Simulation summary

According to r2SCAN+U, Cr1 Fe1 O6 Y2 (P2_1/c) (absolute temperature 600 K) has a lattice thermal conductivity of 3.4 W/(m K), an isotopically pure lattice thermal conductivity of 3.4 W/(m K), a lattice thermal conductivity in 100 nm grains of 2.7 W/(m K), a lattice thermal diffusivity of 0.97 mm²/s, an isochoric heat capacity of 3.47 MJ/(m³ K) and a heat capacity weighted anharmonic linewidth percent of frequency of 4.3. At the DFT (LDA) level, Co1 Cu3 (I4/mmm) shows an elastic constant C12 of 168.3 GPa, an elastic constant C13 of 180.5 GPa, an elastic constant C33 of 247.5 GPa, an elastic constant C44 of 120.8 GPa, a largest spin moment on one atom of 1.192 μB and a magnetocrystalline anisotropy (positive for an easy axis) of 0.019 meV/atom. At the SevenNet-l3i5 (machine-learned potential) level, CoRu5Sn6 (C2/m) shows a lowest optical phonon at the zone centre (negative if imaginary) of 46.94 cm⁻¹. At the DFT (r2SCAN) level, Er3 Ga2 Ni6 (Im-3m) shows a resistivity at 300 K of 88 μΩ cm.